Calculations on TeO2F2 [R-3c, no. 167] with r2SCAN meta-GGA yield a magnetic moment of 0.00 μB per atom. Calculations on Hg2BrF3 [P3m1] with r²SCAN+D4 yield a magnetic moment of 0.00 μB per atom. With r²SCAN+rVV10, we obtain for Rb2RuCl4F2 [C2/m] a magnetic moment of 0.00 μB per atom. With r²SCANh, we obtain for LuSbO4 [P2/c, no. 13] a magnetic moment of 0.00 μB per atom. Calculations on Th3SbO5 [P4/nmm] with r²SCAN+rVV10 yield a magnetic moment of 0.00 μB per atom. With HSE06+D3, we obtain for Sr4Pb4TeBr14 [Imm2, no. 44] a magnetic moment of 0.00 μB per atom. With r2SCAN meta-GGA, we obtain for ZrNbAl4 [F-43m] a magnetic moment of 0.00 μB per atom. With r2SCAN meta-GGA, we obtain for HfCu2Si2 [Immm, no. 71] a magnetic moment of 0.00 μB per atom.